Calculated properties

We ran r2SCAN meta-GGA on Sc4CNSe2 (P2/m) and found that its E_hull is 45 meV/atom, its cohesive energy (E_coh) is 5.86 eV/atom, its D(E_F) is 0.29 per eV per atom, its unrenormalised electronic heat capacity coefficient is 5.52 mJ/(mol K²) and its density is 4.77 g/cm^3.
When MgFe4Ge6 (I-42m) is calculated with r2SCAN meta-GGA, the E_hull is 138 meV/atom, the cohesive energy (E_coh) is 3.91 eV/atom, the D(E_F) is 0.13 per eV per atom, the unrenormalised electronic heat capacity coefficient is 3.5 mJ/(mol K²) and the density is 6.76 g/cm^3.
When Ti4TaRh5 (P4/mmm) is calculated with r2SCAN meta-GGA, the E_hull is 36 meV/atom, the cohesive energy (E_coh) is 6.13 eV/atom, the D(E_F) is 0.69 per eV per atom, the unrenormalised electronic heat capacity coefficient is 16.4 mJ/(mol K²), the density is 9.88 g/cm^3 and the ΔH_f (incl. SOC) is -0.738 eV/atom.
When BaAlBi2 (Cmcm) is calculated with r2SCAN+rVV10, the E_hull is 78 meV/atom, the cohesive energy (E_coh) is 3.30 eV/atom, the D(E_F) is 0.31 per eV per atom, the unrenormalised electronic heat capacity coefficient is 2.92 mJ/(mol K²), the density is 7.21 g/cm^3 and the ΔH_f (incl. SOC) is -0.514 eV/atom.
When VPdPt (Cmcm) is calculated with r2SCAN meta-GGA, the E_hull is 17 meV/atom, the cohesive energy (E_coh) is 5.30 eV/atom, the D(E_F) is 0.52 per eV per atom, the unrenormalised electronic heat capacity coefficient is 3.66 mJ/(mol K²), the density is 13.43 g/cm^3 and the ΔH_f (incl. SOC) is -0.473 eV/atom.
When AgInSn (Ima2) is calculated with r2SCAN meta-GGA, the E_hull is 89 meV/atom, the cohesive energy (E_coh) is 2.79 eV/atom, the D(E_F) is 0.40 per eV per atom, the unrenormalised electronic heat capacity coefficient is 2.82 mJ/(mol K²), the density is 8.24 g/cm^3 and the ΔH_f (incl. SOC) is 0.050 eV/atom.
We ran r2SCAN meta-GGA on ScZrPdAu (Pmm2) and found that its E_hull is 54 meV/atom, its cohesive energy (E_coh) is 5.03 eV/atom, its D(E_F) is 0.73 per eV per atom, its unrenormalised electronic heat capacity coefficient is 6.84 mJ/(mol K²), its density is 9.66 g/cm^3 and its ΔH_f (incl. SOC) is -0.734 eV/atom.
We ran r2SCAN meta-GGA on L21 Ru2HfAl and found that its E_hull is 13 meV/atom, its cohesive energy (E_coh) is 6.43 eV/atom, its D(E_F) is 0.88 per eV per atom, its unrenormalised electronic heat capacity coefficient is 8.28 mJ/(mol K²), its density is 11.2 g/cm^3 and its ΔH_f (incl. SOC) is -0.796 eV/atom.
We ran r2SCAN meta-GGA on GdRuIrSi2 (I-4m2) and found that its E_hull is 0.0 meV/atom, its cohesive energy (E_coh) is 6.44 eV/atom, its D(E_F) is 0.31 per eV per atom, its unrenormalised electronic heat capacity coefficient is 3.65 mJ/(mol K²), its density is 10.12 g/cm^3 and its ΔH_f (incl. SOC) is -1.076 eV/atom.
We ran r2SCAN meta-GGA on WNi9Sn2 (P4/mmm) and found that its E_hull is 33 meV/atom, its cohesive energy (E_coh) is 4.78 eV/atom, its D(E_F) is 0.91 per eV per atom, its unrenormalised electronic heat capacity coefficient is 25.7 mJ/(mol K²), its density is 10.72 g/cm^3 and its ΔH_f (incl. SOC) is -0.081 eV/atom.
We ran r2SCAN meta-GGA on EuGe2-type barium silicide (BaSi2) and found that its E_hull is 31 meV/atom, its cohesive energy (E_coh) is 4.22 eV/atom, its D(E_F) is 0.28 per eV per atom, its unrenormalised electronic heat capacity coefficient is 1.95 mJ/(mol K²) and its density is 4.20 g/cm^3. Experimentally, it has a density of 4.26 g/cm³ (high-pressure form, EuGe2 type).
When ZrCo2B2 (P21/m) is calculated with r2SCAN meta-GGA, the E_hull is 120 meV/atom, the cohesive energy (E_coh) is 6.02 eV/atom, the D(E_F) is 0.48 per eV per atom, the unrenormalised electronic heat capacity coefficient is 5.60 mJ/(mol K²) and the density is 7.44 g/cm^3.
We ran r2SCAN meta-GGA on Sr2IrZn7 (P-4m2) and found that its E_hull is 75 meV/atom, its cohesive energy (E_coh) is 2.34 eV/atom, its D(E_F) is 0.50 per eV per atom, its unrenormalised electronic heat capacity coefficient is 11.7 mJ/(mol K²), its density is 7.04 g/cm^3 and its ΔH_f (incl. SOC) is -0.239 eV/atom.
When La8NiCu2 (C2/m) is calculated with r2SCAN meta-GGA, the E_hull is 34 meV/atom, the cohesive energy (E_coh) is 4.08 eV/atom, the D(E_F) is 0.87 per eV per atom, the unrenormalised electronic heat capacity coefficient is 22.4 mJ/(mol K²) and the density is 6.71 g/cm^3.
We ran r2SCAN meta-GGA on CrGeON (P4/mmm) and found that its E_hull is 745 meV/atom, its cohesive energy (E_coh) is 4.21 eV/atom, its D(E_F) is 0.31 per eV per atom, its unrenormalised electronic heat capacity coefficient is 2.92 mJ/(mol K²) and its density is 6.01 g/cm^3.
When SrAu10Ge2 (Fmmm) is calculated with r2SCAN meta-GGA, the E_hull is 91 meV/atom, the cohesive energy (E_coh) is 3.50 eV/atom, the D(E_F) is 0.32 per eV per atom, the unrenormalised electronic heat capacity coefficient is 9.8 mJ/(mol K²), the density is 14.45 g/cm^3 and the ΔH_f (incl. SOC) is -0.125 eV/atom.